Calculated properties

DFT (LDA) predicts that chalcostibite copper antimony disulfide has a unit-cell volume of 311.5 Å³ and a number of atoms in the cell of 16. AM05 predicts that MnNa2Ge2Se6 [I4/mcm, #140] has a unit-cell volume of 1170 Å³ and a number of atoms in the cell of 44. DFT-PBEsol gives SrBaTe2O8 [P-3m1, #164] a unit-cell volume of 244.1 Å³, a number of formula units Z of 1 and a volume per atom of 20.34 Å³. r2SCAN+rVV10 gives MnGeBr4 [C2/m, #12] a unit-cell volume (12 atoms) of 335.6 Å³. PET-OMat-S (machine-learned potential) predicts that W3MoGeSi7 [Pm] has a unit-cell volume of 166.3 Å³ and a number of formula units Z of 1. DFT-PBEsol gives ordered HfW0.5Mo0.5Si2 [Pmm2, #25] a unit-cell volume (8 atoms) of 126.2 Å³. PBE+D3(BJ) gives NbW3S6Se2 [P3m1, #156] a unit-cell volume (12 atoms) of 218.9 Å³. DFT-r2SCAN predicts that Sn4ZnPd3Y2 [P-4m2, #115] has a unit-cell volume (Z = 1) of 214.8 Å³.